Sr2GaVO6 [Fm-3m, No. 225] by r2SCAN + SOC => SOC-induced split-off energy of the valence band 0.019 eV, spin-splitting energy ΔE (VB) 0.00 meV, spin-splitting parameter α of the valence band 0.00 eV Å, CB spin splitting 0.00 meV, coefficient α of the linear-in-k spin splitting in the conduction band 0.00 eV Å
Rb2PaUSe6 [Fm-3m, No. 225] by r2SCAN+rVV10 => distance to the convex hull 18 meV atom⁻¹, atomisation energy per atom 4.58 eV per atom, D_calc 5.72 g cm⁻³, SOC-corrected formation energy -1.518 eV per atom
lithium hafnate [C2/c, No. 15], Li_Hf by r2SCAN with HSE06 band edges => ZPL energy for electron capture by the -2 charge state 4.00 eV, lattice relaxation energy for electron capture by the -2 charge state 1.52 eV, ⟨ħω⟩ (e⁻ capture, initial q = -2) 58 meV, Huang–Rhys factor (lower bound) for electron capture in the -2 charge state 26.5, classical electron capture barrier ΔE_b (initial charge -2) 1.01 eV, PL peak position for radiative electron capture by the -2 charge state 2.48 eV
Sn2GeSe6 [R-3, No. 148] by rVV10 => frequency of the lowest Γ-point optical mode (negative values denote imaginary frequencies) 51.93 cm-1
CaSeO4 [I41/a], holes by r2SCAN + SOC (remark: The holes are so heavy that they may hop rather than move in bands, which the calculation assumes) => S (600 K, doping 1e+18 cm⁻³) 866 μV/K, S (600 K, doping 1e+19 cm⁻³) 667 μV/K, S (600 K, doping 1e+20 cm⁻³) 469 μV/K, S (600 K, doping 1e+21 cm⁻³) 270 μV/K
Ba6AmCl2F12 [P-6, No. 174] by r²SCAN => hole effective mass along the c axis 39 mₑ
GaIrO4 [I41md, No. 109] by HSE => largest unsigned sphere-projected magnetic moment among iridium sites 0.77 μ_B, largest unsigned sphere-projected magnetic moment among oxygen sites 0.14 μ_B
Nb2MoCr [P4/mmm] by r²SCAN => unscreened free-carrier plasma energy ħω_p 5.83 eV, lowest of the three principal unscreened plasma energies 4.47 eV, lowest volume plasmon energy E_p 11.46 eV, α_s (opaque sample) 35 %, visible light transmission (VLT) through a 10 nm film 14 %, width of the hyperbolic region 0.00 eV
Ga2AlN2As [P3m1, No. 156] by PET-MAD-S 1.6 (machine-learned potential) => ΔE_f -0.55 eV per atom
Li3LuBr6 [C2, No. 5] by r2SCAN+rVV10 => splitting of the top two valence bands 0.00 eV
YZrSb [P4/nmm, No. 129] by r2SCAN+rVV10 => interband part of Im ε(ω) at a photon energy of 0.5 eV 30, interband part of Im ε(ω) at a photon energy of 0.75 eV 25, interband part of Im ε(ω) at a photon energy of 1 eV 22, interband part of Im ε(ω) at a photon energy of 1.25 eV 20, interband part of Im ε(ω) at a photon energy of 1.5 eV 18, interband part of Im ε(ω) at a photon energy of 2 eV 11
Pd5ZnSb [P4/mmm] by revTPSS (remark: doubtful: it includes the strain energy of another functional's geometry) => ΔE_f -0.39 eV per atom
wolframite-type magnesium molybdate, V_Mo by r2SCAN with HSE06 band edges => E(1-/2-) - E_VBM 2.80 eV, E_CBM - E(1-/2-) 1.15 eV, E(2-/3-) - E_VBM 3.42 eV, E_CBM - E(2-/3-) 0.52 eV, E(3-/6-) - E_VBM 3.84 eV, E_CBM - E(3-/6-) 0.11 eV
MgNiPt4Zn4 [P-1, No. 2] by r²SCAN => average volume per atom 13.9 Å³/atom
Sc5Ir3 [P63/mcm, No. 193], H_i (q = 0), supercell of 32 atoms by TM => electronic density of states near the Fermi level (within about 0.4 eV) 0.763 states/eV per atom
ottemannite (tin sesquisulfide) [Pnma, No. 62], +0.5% axial strain in the [010] direction by HSE => longest center-to-vertex distance in the S coordination polyhedron 2.687 Å, average strain perpendicular to the loading direction -0.287 %
Ca2Rh4AlSi3 [P-4m2, No. 115] by r²SCAN => elastic constant C11 199 GPa, elastic constant C12 99.6 GPa, elastic constant C13 116 GPa, elastic constant C33 181 GPa, elastic constant C44 50.7 GPa, elastic constant C66 71.3 GPa
Cs2RbCdH5 [I4/mcm, No. 140] by r²SCAN (remark: has imaginary modes) => max. phonon frequency 1422 cm-1
Nb2MoAl7Co [Cm] by r²SCAN => computed E_gap 0.00 eV
Zr3TiSn4O12 [R-3], N on O's site by a hydrogen-like model (on r2SCAN+rVV10's band mass) (remark: a hydrogen-like estimate) => defect acceptor ionization energy E_A − E_V calculated with HSE06 0.02 eV, HSE06 depth of the defect's deepest level from the nearer band edge 0.02 eV
BaYAu2 [P4/mmm] by LAK => average volume per atom 28.7 Å³/atom
Co2TeO3 [C2/c], at 300 K by r2SCAN+U => median heat-carrier speed in the most thermally conductive direction 2.5 km/s, median phonon lifetime (heat-carrying modes, κ_max direction) 15 ps
Np2BrF6 [C2/m, No. 12] by r²SCAN => distance to the convex hull 41 meV atom⁻¹, atomisation energy per atom 5.43 eV per atom, D_calc 7.68 g cm⁻³, SOC-corrected formation energy -3.702 eV per atom
CuHg2GaTe4 [I-42m], neutral Te vacancy, Te-rich by r2SCAN+rVV10 (remark: ends as Hg on Te's site beside a vacancy of Hg) => defect formation energy 1.72 eV
La3BeAlS7 [P63, No. 173] by r²SCAN => u_rms of La along c at 298 K 0.107 Å, root mean square atomic displacement (La, ⊥ c, 298 K) 0.089 Å, u_rms of Be along c at 298 K 0.093 Å, root mean square atomic displacement (Be, ⊥ c, 298 K) 0.106 Å, u_rms of Al along c at 298 K 0.085 Å, root mean square atomic displacement (Al, ⊥ c, 298 K) 0.091 Å
FeP2TeO8 [P-1, No. 2] by r2SCAN+U => ∂E_g/∂p 278 meV/GPa, computed band gap volume deformation potential -3.99 eV, computed change in the smallest direct energy gap per unit volumetric strain -3.97 eV, normalized volume derivative of the magnetic moment, (V/M)(dM/dV) 0.01, B 14.4 GPa
ZnBe3O4 [I-42m, No. 121] by HSE => computed E_gap 6.37 eV
(110)-oriented NbMo4 surface [C2/m, No. 12] by r²SCAN => surface formation energy 3.20 J/m2
Ti2Co7 [Fmmm] by r²SCAN => DOS at the Fermi level 0.85 per eV per atom
CaTl2HgF6 [P1, No. 1], V_F (q = 0) (site 5 of 6), supercell of 30 atoms by r2SCAN+rVV10 => cell spin magnetic moment 1 μ_B, maximum atom-resolved spin moment 0.242 μ_B
In3BAs4 [Amm2, No. 38] by GGA-PBEsol => average volume per atom 24.2 Å³/atom
Sr3Sn2O7 [I4/mmm], holes by HSE06 + SOC => S (600 K, doping 1e+18 cm⁻³) 735 μV/K, S (600 K, doping 1e+19 cm⁻³) 537 μV/K, S (600 K, doping 1e+20 cm⁻³) 342 μV/K, S (600 K, doping 1e+21 cm⁻³) 172 μV/K